DFT results

crystal & space group & functional & result & lab value \\
\hline
Pb2CrUO6 & C2/m & r2SCAN+U & m$_{h}$ at 2° to [100] 13 m0; hole mass along the b-axis 16 m0 & - \\
monoclinic Li$_{15}$(NH)$_{7}$(NH$_{2}$) & Pc, No. 7 & r2SCAN meta-GGA & effective mass of holes in the c direction 3.3 m0; hole effective mass along the a axis 5.6 m0; hole mass along the b-axis 7.3 m0 & - \\
trigonal BaCrSbO$_{6}$ & P312, No. 149 & r2SCAN+U & hole effective mass in the ab plane 6.2 m0; effective mass of holes in the c direction 7.2 m0 & - \\
monoclinic Na$_{2}$Ga$_{2}$TeSe$_{3}$ & C2, No. 5 & r2SCAN+rVV10 & hole effective mass along a* 0.35 m0; hole mass along the b-axis 0.94 m0; effective mass of holes in the c direction 1.0 m0 & - \\
orthorhombic EuH$_{2}$ (europium hydride) & Pnma, No. 62 & r2SCAN meta-GGA & effective mass of holes in the c direction 20 m0; hole effective mass along the a axis 35 m0; hole mass along the b-axis 36 m0 & - \\
orthorhombic Fr$_{2}$AmO$_{3}$ (francium americium oxide) & Cmc2$_{1}$, No. 36 & r2SCAN meta-GGA & effective mass of holes in the c direction 1.6 m0 & - \\
15R-ZnS & R3m, No. 160 & r2SCAN meta-GGA & hole effective mass in the ab plane 0.95 m0; effective mass of holes in the c direction 1.5 m0 & ZnS (wurtzite, P63mc): hole mass = 0.49 m_e (in the basal plane, top valence band (Γ9)), hole mass = 1.4 m_e (along c, A valence band) \\
orthorhombic Cs$_{2}$RbSiF$_{7}$ & Cmmm, No. 65 & r2SCAN meta-GGA & hole effective mass along the a axis 0.86 m0; effective mass of holes in the c direction 37 m0 & - \\